DFT results

At the r²SCAN level, YSi [No. 62] shows a ratio of absorption cross-section to particle volume for a small sphere suspended in water at wavelengths of 400 to 700 nm of 13 μm²/μm³ and a ratio of absorption cross-section to particle volume for a small sphere suspended in water at wavelengths of 700 to 1350 nm of 6.8 μm²/μm³. According to r²SCAN, V3WMo8 [Immm] has an absorptive part ε_2 of the interband dielectric function averaged from 800 to 2500 nm of 35. According to r²SCAN, InTaO4 [No. 12] (keeping the InVO4 lattice) has a lowest zone-center optical phonon frequency (negative if imaginary) of -70.65 cm^-1, an orientationally averaged electronic relative permittivity ε_r,∞ of 3.554 and a directionally averaged long-wavelength refractive index of 1.885. At the GGA-PBEsol level, Ba3Lu4O9 [No. 155] (+2% (0001) biaxial strain) shows a ⟨σ_∥⟩ (tension positive) of 4.966 GPa. According to r²SCAN, Fe3Ni20B6 [No. 225] has an atomic volume of 9.6 Å³ per atom. At the HSE06 level, K2EuIO6 [No. 225] shows a calculated direct gap E_g^dir of 2.97 eV. At the r²SCAN + spin-orbit coupling level, Pb2InTaO6 [No. 12] shows a spin splitting of the valence band of 0.00 meV, a spin-splitting parameter α of the valence band of 0.00 eV Å, a conduction-band spin splitting of 0.00 meV and a spin-splitting coefficient α_CB of 0.00 eV Å. According to HSE06, Rb4Ca3Br10 [No. 139] has a calculated bandgap of 5.33 eV.